Task: estimate the r²SCAN result for Ru4Al2SiB2 [P4/mmm].
Answer: cell volume (18 atoms) 206.3 Å³

Q: What does r²SCAN+rVV10 give for C3Sb5As [P-3]?
A: The unit-cell volume is 1629 Å³ and the number of formula units Z is 8.

Q: What does TM give for trigonal barium silicide?
A: The cell volume (3 atoms) is 73.27 Å³.

Task: estimate the r²SCAN result for L12 TaRh3.
Answer: volume of the unit cell 57.84 Å³ and number of atoms in the cell 4

Task: estimate the GGA-PBEsol result for Sc2MoS [R-3m].
Answer: unit cell volume (hexagonal axes, 12 atoms) 214.1 Å³

Q: What does r²SCAN+rVV10 give for Na2NiCo2S4 [C2/m]?
A: The cell volume (Z = 2) is 341.3 Å³.

Task: estimate the r²SCAN result for Al2Ti5N3 [R-3m].
Answer: unit-cell volume (hexagonal axes, 30 atoms) 370.2 Å³

Task: estimate the GGA-PBEsol result for LaAgPb5 [P4/mmm].
Answer: cell volume V 200.7 Å³, number of formula units Z 1 and volume per atom 28.67 Å³

Q: What does PET-OMAD-S (machine-learned potential) give for Ca3Sn2PbTe6 [C2/m]?
A: The unit cell volume (24 atoms) is 760.2 Å³.

Q: What does GFN1-xTB (tight binding) give for In2PAs [P21/m]?
A: The unit cell volume is 223.8 Å³ and the number of formula units Z is 2.

Q: What does PET-OMAD-S (machine-learned potential) give for δ′-niobium mononitride?
A: The cell volume is 42.72 Å³ and the number of formula units Z is 2.

Q: What does GGA-PBE give for Hf2GeSiO8 [I-4]?
A: The unit cell volume is 245.2 Å³ and the number of formula units Z is 2.

Task: estimate the r²SCAN result for Sc3Fe8Al [P3m1].
Answer: unit cell volume 170.0 Å³ and number of atoms in the cell 12

Task: estimate the r²SCAN result for PbSbPS [R3m].
Answer: cell volume (hexagonal axes, 12 atoms) 311.9 Å³

Task: estimate the r²SCAN result for Ca2PtGeP4 [P2/m].
Answer: unit cell volume (16 atoms) 361.1 Å³

Q: What does GGA-PBEsol give for MoVN [P3m1]?
A: The unit cell volume is 33.63 Å³ and the number of atoms in the cell is 3.

Q: What does SCAN give for Ca2PtP [Amm2]?
A: The cell volume V is 182.2 Å³, the number of formula units Z is 2 and the volume per atom is 22.78 Å³.

Q: What does GGA-PBE give for SrBeS2 [I-42d]?
A: The unit cell volume (Z = 4) is 327.0 Å³.

Task: estimate the r²SCAN result for LiCaNb3O6 [P-6c2].
Answer: conventional cell volume (22 atoms) 253.2 Å³

Q: What does GGA-PBE give for Nb2TiC3 [P-3m1]?
A: The unit cell volume (6 atoms) is 65.47 Å³ and the volume per atom is 10.91 Å³.

Task: estimate the MACE-MPA-0 (machine-learned potential) result for ZrNiGe [Pnma].
Answer: unit cell volume (12 atoms) 190.5 Å³

Q: What does GGA-PBE give for CuSiSb2 [P4/mmm]?
A: The unit cell volume is 83.48 Å³, the number of formula units Z is 1 and the volume per atom is 20.87 Å³.

Q: What does optB88-vdW give for AgGa3As2S2 [P-4m2]?
A: The conventional cell volume (8 atoms) is 187.0 Å³.

Task: estimate the GGA-PBE result for Mo [Im-3m].
Answer: cell volume V (2 atoms) 31.72 Å³